formula & symmetry & system & functional & remark & result \\
\hline
2H-SiC & P63mc & Si vacancy & DFT-HSE06 & - & (+1/+2) defect level above the top of the valence band 1.29 eV; (+1/+2) defect level below the bottom of the conduction band 1.88 eV; (-1/+1) defect level above the top of the valence band 1.92 eV; (-1/+1) defect level below the bottom of the conduction band 1.24 eV; (-2/-1) defect level above the top of the valence band 2.35 eV; (-2/-1) defect level below the bottom of the conduction band 0.81 eV \\
Ca$_{3}$In$_{2}$Si$_{3}$O$_{12}$ garnet & - & Al substitutional on Si (Al$_\text{Si}$) & r2SCAN with HSE06 band edges & further charges may be stable & (-1/0) defect level above the top of the valence band 1.62 eV; (-1/0) defect level below the bottom of the conduction band 4.04 eV \\
ordered Ba$_{1.5}$Ca$_{0.5}$Si & Ibam, #72 & Ba self-interstitial (Ba$_\text{i}$) & DFT-HSE06 & further charges may be stable & (+1/+2) defect level above the top of the valence band 0.34 eV; (+1/+2) defect level below the bottom of the conduction band 0.00 eV; (0/+1) defect level above the top of the valence band 0.34 eV; (0/+1) defect level below the bottom of the conduction band 0.00 eV \\
Cd2SnSiP4 & I-4 & Sb on Sn's site & DD-RSH-CAM & - & (0/+1) defect level above the top of the valence band 1.63 eV; (0/+1) defect level below the bottom of the conduction band 0.34 eV; (-1/0) defect level above the top of the valence band 1.81 eV; (-1/0) defect level below the bottom of the conduction band 0.17 eV \\
rhombohedral yttrium oxide fluoride & R-3m, #166 & O vacancy defect (Vac$_\text{O}$) & DFT-HSE06 & further charges may be stable & (+1/+2) defect level above the top of the valence band 4.58 eV; (+1/+2) defect level below the bottom of the conduction band 2.06 eV; (0/+1) defect level above the top of the valence band 4.82 eV; (0/+1) defect level below the bottom of the conduction band 1.82 eV; (-1/0) defect level above the top of the valence band 6.06 eV; (-1/0) defect level below the bottom of the conduction band 0.59 eV \\
orthorhombic BiSbSe$_{3}$ & - & H interstitial defect (H$_\text{i}$) & DD-RSH-CAM & further charges may be stable & (-1/+1) defect level above the top of the valence band 1.19 eV; (-1/+1) defect level below the bottom of the conduction band 0.08 eV \\
beta-Ga2O3 & C2/m & C on O's site next to interstitial Li & PBE0 & - & (-1/+1) defect level above the top of the valence band 3.71 eV \\
alpha-quartz silicon(IV) oxide & P3$_{2}$21, #154 & vacancy–H defect pair (Vac$_\text{O}$–H$_\text{i}$) & DFT-HSE06 & - & (-1/+1) defect level above the top of the valence band 5.19 eV; (-1/+1) defect level below the bottom of the conduction band 2.60 eV \\
Ag$_{2}$GeTe$_{2}$S & Cmc2$_{1}$, #36 & Te-on-S antisite defect (Te$_\text{S}$) & r2SCAN+rVV10 with HSE06 band edges & Its formation energy is below zero at every Fermi level, so either the crystal takes up this defect in bulk, or a competing phase that would limit it isn't listed & (-1/0) defect level above the top of the valence band 0.63 eV; (-1/0) defect level below the bottom of the conduction band 0.05 eV \\
DyMoO$_{4}$Cl & C2/m, #12 & Zr substitutional on Dy (Zr$_\text{Dy}$) & DFT-HSE06 & further charges may be stable; 4f levels left out & (0/+1) defect level above the top of the valence band 2.97 eV; (0/+1) defect level below the bottom of the conduction band 0.83 eV \\
SrLaSbTe & R3m, #160 & Mn substitutional on La (Mn$_\text{La}$) & r2SCAN+rVV10 with HSE06 band edges & further charges may be stable & (0/+1) defect level above the top of the valence band 0.04 eV; (0/+1) defect level below the bottom of the conduction band 0.87 eV; (-1/0) defect level above the top of the valence band 0.15 eV; (-1/0) defect level below the bottom of the conduction band 0.76 eV \\
zircon (ZrSiO$_{4}$) & - & N–P defect pair (N$_\text{O}$–P$_\text{Si}$) & PBE0 & the host may rearrange around N_O–P_Si(+3) & (+2/+3) defect level above the top of the valence band 0.97 eV \\
ordered Mg$_{0.25}$Cd$_{0.75}$Te & P-43m, #215 & In substitutional on Cd (In$_\text{Cd}$) & DD-RSH-CAM & further charges may be stable & (0/+1) defect level above the top of the valence band 2.30 eV; (0/+1) defect level below the bottom of the conduction band 0.16 eV; (-1/0) defect level above the top of the valence band 2.33 eV; (-1/0) defect level below the bottom of the conduction band 0.13 eV \\
wurtzite aluminium nitride & P6$_{3}$mc, #186 & Ga–Zr defect pair (Ga$_\text{Al}$–Zr$_\text{Al}$) & DFT-r2SCAN & - & (0/+1) defect level above the top of the valence band 4.09 eV; (-1/0) defect level above the top of the valence band 4.63 eV \\
fluorite calcium difluoride & - & Y–F defect pair (Y$_\text{Ca}$–F$_\text{i}$) & PBE0 & the host may rearrange around Y_Ca–F_i(-1) & (-1/0) defect level above the top of the valence band 9.51 eV \\
Cd$_{4}$BeSe$_{5}$ & I-4, #82 & Li substitutional on Be (Li$_\text{Be}$) & DFT-HSE06 & further charges may be stable & (-1/+1) defect level above the top of the valence band 0.15 eV; (-1/+1) defect level below the bottom of the conduction band 1.83 eV \\
Li3BN2 & P21/c & C on N's site, site 4e at 0.07 0.56 0.78 & r2SCAN with HSE06 band edges & - & (-1/0) defect level above the top of the valence band 1.80 eV; (-1/0) defect level below the bottom of the conduction band 2.90 eV \\
zinc-blende ZnS & - & vacancy–H defect pair (Vac$_\text{S}$–H$_\text{i}$) & DFT-r2SCAN & - & (+1/+3) defect level above the top of the valence band -0.24 eV; (-1/+1) defect level above the top of the valence band 2.00 eV \\
Ba$_{2}$ZnBi$_{2}$ & Ibam, #72 & Tb substitutional on Ba (Tb$_\text{Ba}$) & r2SCAN+rVV10 with HSE06 band edges & 4f levels left out & (0/+1) defect level above the top of the valence band 0.53 eV; (0/+1) defect level below the bottom of the conduction band 0.02 eV \\
orthorhombic lanthanum indium oxide & - & Sn substitutional on In (Sn$_\text{In}$) & DD-RSH-CAM & further charges may be stable & (-1/+1) defect level above the top of the valence band 5.11 eV; (-1/+1) defect level below the bottom of the conduction band 0.17 eV \\
TmAcWO6 & P312 & Mg on Tm's site & r2SCAN with HSE06 band edges & 4f levels left out & (-1/0) defect level above the top of the valence band 1.24 eV; (-1/0) defect level below the bottom of the conduction band 3.44 eV \\
zinc selenite (ZnSeO$_{3}$) & Pnma, #62 & O vacancy defect (Vac$_\text{O}$), Wyckoff position 8d at (0.19, 0.08, 0.37) & DD-RSH-CAM & further charges may be stable & (+1/+2) defect level above the top of the valence band 2.33 eV; (+1/+2) defect level below the bottom of the conduction band 4.00 eV; (0/+1) defect level above the top of the valence band 2.74 eV; (0/+1) defect level below the bottom of the conduction band 3.58 eV; (-2/0) defect level above the top of the valence band 4.25 eV; (-2/0) defect level below the bottom of the conduction band 2.08 eV \\
SrAgScTe3 & Pnma & Sc vacancy & r2SCAN+rVV10 with HSE06 band edges & further charges may be stable & (-2/+1) defect level above the top of the valence band 0.07 eV; (-2/+1) defect level below the bottom of the conduction band 1.07 eV; (-3/-2) defect level above the top of the valence band 0.38 eV; (-3/-2) defect level below the bottom of the conduction band 0.76 eV \\
dialuminum triselenide (Al$_{2}$Se$_{3}$) & Cc, #9 & Al vacancy defect (Vac$_\text{Al}$), 4a position with (x, y, z) = (0, 0.08, 0) & DFT-HSE06 & - & (-3/-2) defect level above the top of the valence band 2.27 eV; (-3/-2) defect level below the bottom of the conduction band 0.70 eV \\